First-principles data

C18H8B2N4O4 (space group #2) was studied in r2SCAN+D3(BJ), where its conventional cell volume (Z = 1) equals 398.9 Å³. Ta3NbO10 (space group #25) was studied in PBE, where its unit cell volume equals 178.5 Å³ and its number of formula units Z equals 1. Within r2SCAN, CsClI6 (space group #166) is found to have a unit cell volume (hexagonal axes, 24 atoms) of 1152 Å³. Ge6SeS5 (space group #8) was studied in rVV10 (remark: doubtful: it relaxed to a cell whose proportions differ from the given one's by over 8%), where its conventional cell volume (Z = 2) equals 555.9 Å³ and its volume per atom equals 23.16 Å³. Within r2SCAN, RuPSe (space group #14) is found to have a unit cell volume of 197.0 Å³ and a number of atoms in the cell of 12. VPt3Zn2 (space group #123) was studied in PET-OMat-S (machine-learned potential), where its volume of the conventional unit cell (Z = 1) equals 87.19 Å³. Within r2SCAN, Ti4Nb3Al9 (space group P4/mmm) is found to have a unit-cell volume of 259.0 Å³ and a number of formula units Z of 1. Within PBEsol, HfMnRu2 (space group #123) is found to have a unit-cell volume of 59.09 Å³ and a number of atoms in the cell of 4. SnPb3C2Ge2 (space group #156) was studied in LDA, where its unit cell volume (Z = 1) equals 180.4 Å³. Within PBE+D3(BJ), InAlSe2 (space group Cm) is found to have a unit-cell volume of 572.8 Å³ and a number of atoms in the cell of 24. Sb2O(SO4)2 (space group #92) was studied in r2SCAN, where its unit cell volume (52 atoms) equals 768.6 Å³. Within r2SCAN, Sr2BiIn3O8 (space group #160) is found to have a unit cell volume (hexagonal axes) of 671.6 Å³, a number of atoms in the cell of 42 and a volume per atom of 15.99 Å³.